| Compound | Symmetry | Functional | Result |
|---|---|---|---|
| C14H14N4O6 | P-1 | r²SCAN+rVV10 | elastic stiffness C45 6.6 GPa; elastic stiffness C46 4.1 GPa; elastic stiffness C56 6.9 GPa |
| RhFe2Hf3 | P4/mmm | r²SCAN | elastic stiffness C11 280 GPa; elastic stiffness C12 113 GPa; elastic stiffness C13 111 GPa; elastic stiffness C33 273 GPa; elastic stiffness C44 64.1 GPa; elastic stiffness C66 70.7 GPa |
| calcium metatantalate | C2/m | r²SCAN | elastic stiffness C46 12.9 GPa |
| Pt6PdHf | P4/mmm | r²SCAN | elastic stiffness C11 382 GPa; elastic stiffness C12 155 GPa; elastic stiffness C13 206 GPa; elastic stiffness C33 338 GPa; elastic stiffness C44 107 GPa; elastic stiffness C66 64.5 GPa |
| C8H14N4O | P-1 | r²SCAN+rVV10 | elastic stiffness C11 22.8 GPa; elastic stiffness C12 6.7 GPa; elastic stiffness C13 7.9 GPa; elastic stiffness C22 39.6 GPa; elastic stiffness C23 6.9 GPa; elastic stiffness C33 15.4 GPa |
| Sn2SrBaSe4 | P2/m | r²SCAN+rVV10 | elastic stiffness C44 40.2 GPa; elastic stiffness C55 40.4 GPa; elastic stiffness C66 27.1 GPa; elastic stiffness C15 -16.7 GPa; elastic stiffness C25 17.0 GPa; elastic stiffness C35 0.1 GPa |
| SnInF7 | P21/c | r²SCAN | elastic stiffness C46 -17.5 GPa |
| green phase Gd211 | - | r²SCAN | elastic stiffness C44 55.4 GPa; elastic stiffness C55 80.4 GPa; elastic stiffness C66 52.1 GPa |
| Ba8Sb5S | I-4 | r²SCAN+rVV10 | elastic stiffness C11 64.5 GPa; elastic stiffness C12 16.5 GPa; elastic stiffness C13 14.0 GPa; elastic stiffness C33 54.1 GPa; elastic stiffness C44 10.9 GPa; elastic stiffness C66 15.5 GPa |
| MoGdO4F | P21/c | r²SCAN | elastic stiffness C46 4.2 GPa |
| La4GeBiTe2 | P2/m | r²SCAN+rVV10 | elastic stiffness C46 20.0 GPa |
| SnGaTi4C2 | P-6m2 | r²SCAN | elastic stiffness C11 309 GPa; elastic stiffness C12 78.9 GPa; elastic stiffness C13 71.4 GPa; elastic stiffness C33 286 GPa; elastic stiffness C44 109 GPa |
| Zn6TiSc2 | P6/mmm | r²SCAN | elastic stiffness C11 207 GPa; elastic stiffness C12 50.3 GPa; elastic stiffness C13 52.0 GPa; elastic stiffness C33 131 GPa; elastic stiffness C44 59.6 GPa |
| FeY3Si3 | C2/m | r²SCAN | elastic stiffness C46 3.9 GPa |
| NiP2Se6 | C2 | r²SCAN+rVV10 | elastic stiffness C44 3.3 GPa; elastic stiffness C55 7.8 GPa; elastic stiffness C66 27.2 GPa; elastic stiffness C15 -1.0 GPa; elastic stiffness C25 -0.7 GPa; elastic stiffness C35 0.0 GPa |
| Ni3Sb2Te2 | C2/m | r²SCAN | elastic stiffness C11 154 GPa; elastic stiffness C12 58.4 GPa; elastic stiffness C13 54.8 GPa; elastic stiffness C22 162 GPa; elastic stiffness C23 67.3 GPa; elastic stiffness C33 148 GPa |
| PdPt4Sb2 | P4/mmm | r²SCAN | elastic stiffness C11 235 GPa; elastic stiffness C12 173 GPa; elastic stiffness C13 145 GPa; elastic stiffness C33 230 GPa; elastic stiffness C44 32.7 GPa; elastic stiffness C66 108 GPa |
| NbBiCa2O6 | Cmc21 | r²SCAN | elastic stiffness C11 136 GPa; elastic stiffness C12 21.7 GPa; elastic stiffness C13 46.1 GPa; elastic stiffness C22 76.4 GPa; elastic stiffness C23 34.7 GPa; elastic stiffness C33 180 GPa |
| CrCo3O8 | C2/m | r²SCAN+U+rVV10 | elastic stiffness C11 54.0 GPa; elastic stiffness C12 39.5 GPa; elastic stiffness C13 52.1 GPa; elastic stiffness C22 292 GPa; elastic stiffness C23 105 GPa; elastic stiffness C33 268 GPa |
| Zn6Cu6Sc | Immm | r²SCAN | elastic stiffness C11 187 GPa; elastic stiffness C12 83.0 GPa; elastic stiffness C13 82.8 GPa; elastic stiffness C22 228 GPa; elastic stiffness C23 65.6 GPa; elastic stiffness C33 215 GPa |
| Fe4Ba5S11 | Pmn21 | r²SCAN+rVV10 and HSE06 | elastic stiffness C11 68.2 GPa; elastic stiffness C12 36.9 GPa; elastic stiffness C13 26.7 GPa; elastic stiffness C22 46.3 GPa; elastic stiffness C23 28.2 GPa; elastic stiffness C33 87.2 GPa |
| Cu2CaO2 | I41/amd | r²SCAN | elastic stiffness C11 108 GPa; elastic stiffness C12 50.2 GPa; elastic stiffness C13 90.4 GPa; elastic stiffness C33 268 GPa; elastic stiffness C44 27.3 GPa; elastic stiffness C66 24.9 GPa |
| Pt5Sc6Ge | P2/m | r²SCAN | elastic stiffness C46 0.9 GPa |
| AuCu6Si | Amm2 | r²SCAN | elastic stiffness C44 69.0 GPa; elastic stiffness C55 67.5 GPa; elastic stiffness C66 72.3 GPa |
| In7Se10 | R32 | r²SCAN+rVV10 | elastic stiffness C11 35.0 GPa; elastic stiffness C12 11.4 GPa; elastic stiffness C13 13.6 GPa; elastic stiffness C33 53.8 GPa; elastic stiffness C44 14.0 GPa; elastic stiffness C14 -1.7 GPa |
| BiPt2Pd8 | C2/m | r²SCAN | elastic stiffness C46 -6.3 GPa |
| Ir2FeGe4 | C2/m | r²SCAN | elastic stiffness C11 168 GPa; elastic stiffness C12 76.7 GPa; elastic stiffness C13 43.6 GPa; elastic stiffness C22 148 GPa; elastic stiffness C23 85.5 GPa; elastic stiffness C33 215 GPa |
| BaSr3Ir | P21 | r²SCAN+rVV10 | elastic stiffness C11 31.5 GPa; elastic stiffness C12 9.7 GPa; elastic stiffness C13 10.2 GPa; elastic stiffness C22 32.0 GPa; elastic stiffness C23 6.0 GPa; elastic stiffness C33 24.5 GPa |
| Ni4CaP3 | P4/mmm | r²SCAN | elastic stiffness C11 260 GPa; elastic stiffness C12 79.1 GPa; elastic stiffness C13 95.5 GPa; elastic stiffness C33 248 GPa; elastic stiffness C44 82.0 GPa; elastic stiffness C66 51.9 GPa |
| Ag2La4S | C2/m | r²SCAN | elastic stiffness C11 59.1 GPa; elastic stiffness C12 38.9 GPa; elastic stiffness C13 41.3 GPa; elastic stiffness C22 73.8 GPa; elastic stiffness C23 40.2 GPa; elastic stiffness C33 78.8 GPa |
| W3Ba2O10 | C2/m | r²SCAN+U | elastic stiffness C11 256 GPa; elastic stiffness C12 108 GPa; elastic stiffness C13 60.9 GPa; elastic stiffness C22 180 GPa; elastic stiffness C23 91.4 GPa; elastic stiffness C33 178 GPa |
| Ga2HfSc | Amm2 | r²SCAN | elastic stiffness C11 173 GPa; elastic stiffness C12 91.9 GPa; elastic stiffness C13 48.6 GPa; elastic stiffness C22 160 GPa; elastic stiffness C23 53.7 GPa; elastic stiffness C33 243 GPa |